Task: estimate the r²SCAN+rVV10 result for anti-Ruddlesden-Popper Ca4Sb2O.
Answer: G 38.0 GPa, tensile modulus 92.8 GPa, ν 0.22, ρ 3.95 g/cm³, inverse volume compressibility 55.3 GPa and universal elastic anisotropy index 0.14

Q: What does PET-OMat-S (machine-learned potential) give for Zr8Si [I4/mmm, #139]?
A: The lowest optical phonon frequency at Γ (imaginary shown as negative) is 78.83 cm-1.

Task: estimate the r²SCAN with HSE06 band edges result for a Fe atom occupying a Zn lattice site in 8H-zinc sulfide (Wyckoff 2b, x = 1/3, y = 2/3, z = 0.12, at the chemical potential limit most favourable to the defect).
Answer: defect formation energy at mid-gap 0.25 eV

Task: estimate the r2SCAN meta-GGA result for Rb2PdAuF6 [Fm-3m, #225].
Answer: ρ 5.875 g/cm³, mean nearest-neighbor separation 2.299 Å and lattice constant a 8.729 Å

Task: estimate the r2SCAN meta-GGA result for the (10-10) face of Ca3Pt2In3 [P-62m, #189] (slab thickness = 12.7 Å).
Answer: WF 2.95 eV

Task: estimate the r²SCAN+rVV10 result for Rb3U2ZrSe6 [C2/m].
Answer: volume per atom 30.0 A^3/atom

Task: estimate the r2SCAN meta-GGA result for the (110) surface of Ti2Nb2CN3 [P4/mmm] (10.8 Å film).
Answer: surface energy per unit area 1.40 J/m2

Task: estimate the r²SCAN with HSE06 band edges result for a Te atom occupying a Bi lattice site in DyPdBi [F-43m, #216] (in the growth limit that most favours this defect).
Answer: defect formation energy at mid-gap 0.65 eV

Task: estimate the HSE06 hybrid DFT result for TeSe3O9 [Cc, #9].
Answer: ε_inf 3.69, refr. index 1.92, n_max − n_min 0.078, sub-bandgap reflectance 0.099 and electronic polarizability 21.8 Å³ per formula unit

Task: estimate the RPBE result for the (0001) face of GeAs (germanium arsenide) [R-3m, #166] (slab: large).
Answer: E_ads of COOH (RPBE) 0.12 eV, E_ads of HCOO (RPBE) -0.03 eV and E_ads(COOH) − E_ads(HCOO) (RPBE) 0.14 eV

Task: estimate the HSE06 hybrid DFT result for a C atom occupying an Al lattice site in α-alumina [R-3c, #167].
Answer: metastable charge-state transition level (-/2-) referenced to the VBM 6.22 eV and metastable charge-state transition level (-/2-) under the CBM 1.89 eV

Q: What does r²SCAN+rVV10 give for Ba2Ni2In [R-3m]?
A: The n(In 5p) per atom summed over filled states is 2.9 and the occupied In 5p band centre relative to EF is -2.51 eV.

Q: What does r2SCAN meta-GGA give for ErNiGe [Pnma, #62]?
A: The density of states at the Fermi energy is 0.51 per eV per atom.

Q: What does r2SCAN meta-GGA give for CdSiP2 (cadmium silicon phosphide) [I-42d, #122] ((100)-plane biaxial strain: -1%)?
A: The lowest optical phonon frequency at Γ (imaginary shown as negative) is 68.49 cm-1, the mean electronic dielectric constant ε∞ is 9.595 and the directionally averaged long-wavelength refractive index is 3.098.
As measured, unstrained CdSiP2 (I-42d) has a refractive index of 3.379 (at 632.8 nm, along c, 300 K).

Task: estimate the r2SCAN meta-GGA result for Mg3InGa2 [P4/mmm].
Answer: stiffness coefficient c11 81.2 GPa, stiffness coefficient c12 29.4 GPa, stiffness coefficient c13 39.3 GPa, stiffness coefficient c33 83.1 GPa, stiffness coefficient c44 17.8 GPa and stiffness coefficient c66 28.0 GPa

Q: What does r²SCAN+U and HSE06 give for RbFe(SeO4)2 [P321, #150] (remark: has imaginary modes)?
A: The ε_inf is 2.91, the refr. index is 1.71, the n_max − n_min is 0.052, the sub-bandgap reflectance is 0.068, the electronic polarizability is 17.9 Å³ per formula unit and the largest ωLO among the polar modes is 971 cm-1.